Rh₈Ti [I4/mmm, no. 139] by GGA-PBEsol -> cell volume (18 atoms) 245.8 Å³